DFT results

| Formula | Space group | System | Functional | Result |
|---|---|---|---|---|
| rock-salt SY | - | under biaxial strain of +1.6% in the (001) plane | DFT (PBE) | ρλ perpendicular to the c-axis 10.65 10⁻¹⁶ Ω m²; c-axis resistivity–mean free path product 9.972 10⁻¹⁶ Ω m²; total energy per atom referenced to zero strain 7.731 meV/atom; average in-plane stress (σ$_{xx}$ + σ$_{yy}$)/2 (tensile > 0) 3.603 GPa |
| niccolite (AsNi) | - | under uniaxial strain of +1.5% in the [0001] direction | DFT (r2SCAN) | ρλ perpendicular to the c-axis 8.776 10⁻¹⁶ Ω m²; c-axis resistivity–mean free path product 7.749 10⁻¹⁶ Ω m² |
| MoP | P$\bar{6}$m2 | at p = 16 GPa | DFT (PBE) | ρλ perpendicular to the c-axis 12.20 10⁻¹⁶ Ω m²; c-axis resistivity–mean free path product 8.759 10⁻¹⁶ Ω m² |
| alpha-Ca | - | under biaxial strain of -3% in the (001) plane | DFT (PBEsol) | ρλ perpendicular to the c-axis 12.09 10⁻¹⁶ Ω m²; c-axis resistivity–mean free path product 12.46 10⁻¹⁶ Ω m²; total energy per atom referenced to zero strain 4.954 meV/atom; average in-plane stress (σ$_{xx}$ + σ$_{yy}$)/2 (tensile > 0) -0.709 GPa |
| γ-CMo | - | - | DFT (r2SCAN) | ρλ perpendicular to the c-axis 16.15 10⁻¹⁶ Ω m²; c-axis resistivity–mean free path product 20.07 10⁻¹⁶ Ω m² |
| AsGa$_{2}$P | R$\bar{3}$m | - | DFT (PBEsol) | ρλ perpendicular to the c-axis 8.201 10⁻¹⁶ Ω m²; c-axis resistivity–mean free path product 8.468 10⁻¹⁶ Ω m² |
| AlRu | P3m1 | in the AgAl lattice | DFT (PBEsol) | ρλ perpendicular to the c-axis 11.66 10⁻¹⁶ Ω m²; c-axis resistivity–mean free path product 24.50 10⁻¹⁶ Ω m² |
| Al$_{3}$CuNi | P3m1 | - | DFT (PBEsol) | ρλ perpendicular to the c-axis 13.05 10⁻¹⁶ Ω m²; c-axis resistivity–mean free path product 17.76 10⁻¹⁶ Ω m²; isotropic Poisson ratio (VRH) 0.225; longitudinal sound speed in the polycrystalline material 7.142 km/s; shear sound speed (polycrystalline) 4.256 km/s; θ$_{D}$ from the mean sound velocity 582.8 K |
| AlB2-type ScB2 | P6/mmm | - | DFT (r2SCAN) | ρλ perpendicular to the c-axis 9.986 10⁻¹⁶ Ω m²; c-axis resistivity–mean free path product 12.19 10⁻¹⁶ Ω m² |
| Al$_{2}$CuRh | P3m1 | - | DFT (r2SCAN) | ρλ perpendicular to the c-axis 8.342 10⁻¹⁶ Ω m²; c-axis resistivity–mean free path product 9.460 10⁻¹⁶ Ω m²; isotropic Poisson ratio (VRH) 0.325; longitudinal sound speed in the polycrystalline material 5.697 km/s; shear sound speed (polycrystalline) 2.902 km/s; θ$_{D}$ from the mean sound velocity 402.0 K |
| omega-phase Ti | - | - | optB88-vdW | ρλ perpendicular to the c-axis 13.21 10⁻¹⁶ Ω m²; c-axis resistivity–mean free path product 14.62 10⁻¹⁶ Ω m² |
| NbVC2 | P-6m2 | - | DFT (PBEsol) | ρλ perpendicular to the c-axis 10.65 10⁻¹⁶ Ω m²; c-axis resistivity–mean free path product 5.631 10⁻¹⁶ Ω m² |
| CMoTi | R3m | - | DFT (PBEsol) | ρλ perpendicular to the c-axis 14.00 10⁻¹⁶ Ω m²; c-axis resistivity–mean free path product 11.54 10⁻¹⁶ Ω m² |
| IrPt$_{2}$Rh | P3m1 | in the IrRhAl$_{2}$ lattice | DFT (PBEsol) | ρλ perpendicular to the c-axis 4.939 10⁻¹⁶ Ω m²; c-axis resistivity–mean free path product 6.493 10⁻¹⁶ Ω m² |
| cubic H$_{2}$Ti | - | under biaxial strain of -1% in the (001) plane | AM05 | ρλ perpendicular to the c-axis 12.84 10⁻¹⁶ Ω m²; c-axis resistivity–mean free path product 12.76 10⁻¹⁶ Ω m² |
| fluorite-type H$_{2}$Nb | Fm$\bar{3}$m | under uniaxial strain of -2.4% in the [001] direction | DFT (PBEsol) | ρλ perpendicular to the c-axis 7.621 10⁻¹⁶ Ω m²; c-axis resistivity–mean free path product 9.100 10⁻¹⁶ Ω m²; total energy per atom referenced to zero strain 2.665 meV/atom; σ (uniaxial, tension positive) -4.618 GPa |